First-principles data

compound & symmetry & theory & result \\
\hline
CuMg$_3$Y$_3$Ge$_2$ & P$\bar{6}$2m, #189 & r2SCAN & Y 4d contribution to N(E$_F$) in states per eV per Y atom 0.40; Cu 3d contribution to N(E$_F$) in states per eV per Cu atom 0.018; Ge 4s contribution to N(E$_F$) in states per eV per Ge atom 0.002; Ge 4p contribution to N(E$_F$) in states per eV per Ge atom 0.087 \\
Pd6Ge2P & P-62m & r2SCAN & Pd 4d contribution to N(E$_F$) in states per eV per Pd atom 0.11; Ge 4s contribution to N(E$_F$) in states per eV per Ge atom 0.055; Ge 4p contribution to N(E$_F$) in states per eV per Ge atom 0.21; P 3p contribution to N(E$_F$) in states per eV per P atom 0.19 \\
ZnMg$_3$Ca$_3$ & P2$_1$/m, #11 & r2SCAN & Ca 3d contribution to N(E$_F$) in states per eV per Ca atom 0.62; Zn 3d contribution to N(E$_F$) in states per eV per Zn atom 0.004 \\
Ga$_2$Y$_7$Te$_2$ & Imm2, #44 & r2SCAN & Y 4d contribution to N(E$_F$) in states per eV per Y atom 0.60; Ga 4s contribution to N(E$_F$) in states per eV per Ga atom 0.014; Ga 4p contribution to N(E$_F$) in states per eV per Ga atom 0.20; Te 5s contribution to N(E$_F$) in states per eV per Te atom 0.005; Te 5p contribution to N(E$_F$) in states per eV per Te atom 0.046 \\
PtPdLa$_2$Ge$_4$ & Amm2, #38 & r2SCAN & La 5d contribution to N(E$_F$) in states per eV per La atom 0.38; La 4f contribution to N(E$_F$) in states per eV per La atom 0.081; Pd 4d contribution to N(E$_F$) in states per eV per Pd atom 0.22; Pt 5d contribution to N(E$_F$) in states per eV per Pt atom 0.20; Ge 4s contribution to N(E$_F$) in states per eV per Ge atom 0.040; Ge 4p contribution to N(E$_F$) in states per eV per Ge atom 0.24 \\
Bi$_2$In$_2$Ba & P6$_3$/mmc, #194 & r2SCAN+rVV10 & Ba 5d contribution to N(E$_F$) in states per eV per Ba atom 0.004; In 5s contribution to N(E$_F$) in states per eV per In atom 0.003; In 5p contribution to N(E$_F$) in states per eV per In atom 0.002; Bi 6s contribution to N(E$_F$) in states per eV per Bi atom 0.001; Bi 6p contribution to N(E$_F$) in states per eV per Bi atom 0.011 \\
MgZn4 & Cmcm & r2SCAN & Zn 3d contribution to N(E$_F$) in states per eV per Zn atom 0.006 \\
Ag$_3$Cl$_2$F$_3$ & Cm, #8 & r2SCAN & Ag 4d contribution to N(E$_F$) in states per eV per Ag atom 0.54; Cl 3p contribution to N(E$_F$) in states per eV per Cl atom 0.46; F 2p contribution to N(E$_F$) in states per eV per F atom 0.20 \\
Au$_3$Na$_4$CsF$_{12}$ & Im$\bar{3}$, #204 & r2SCAN & Au 5d contribution to N(E$_F$) in states per eV per Au atom 2.60; F 2p contribution to N(E$_F$) in states per eV per F atom 0.58 \\
CoMn$_3$Ti$_2$ & R$\bar{3}$m, #166 & r2SCAN & Ti 3d contribution to N(E$_F$) in states per eV per Ti atom 0.53; Mn 3d contribution to N(E$_F$) in states per eV per Mn atom 0.70; Co 3d contribution to N(E$_F$) in states per eV per Co atom 0.56 \\
tetragonal Nb$_5$Ge$_3$ & - & r2SCAN & Nb 4d contribution to N(E$_F$) in states per eV per Nb atom 0.58; Ge 4s contribution to N(E$_F$) in states per eV per Ge atom 0.005; Ge 4p contribution to N(E$_F$) in states per eV per Ge atom 0.084 \\
RhNi$_4$Ca$_2$Ge$_3$ & P$\bar{4}$m2, #115 & r2SCAN & Ca 3d contribution to N(E$_F$) in states per eV per Ca atom 0.36; Ni 3d contribution to N(E$_F$) in states per eV per Ni atom 0.90; Rh 4d contribution to N(E$_F$) in states per eV per Rh atom 1.46; Ge 4s contribution to N(E$_F$) in states per eV per Ge atom 0.063; Ge 4p contribution to N(E$_F$) in states per eV per Ge atom 0.51 \\